Ba3Sc2ZrO9 (space group P-3m1), +1.5% biaxial strain in the (11-20) plane by PBEsol → volume 14.7 Å³/atom
Ba7ZrCa4Au4 (space group Cm), middle pair by r²SCAN → shortest distance between the two Zr atoms 6.674 Å
Ti8C5O3 (space group R-3m) by vdW-DF-cx → density of states within about 0.4 eV of the Fermi level 0.357 states/eV per atom
Pd7In3 (space group C2/m, no. 12) by r²SCAN → elastic constant (C46) 1.3 GPa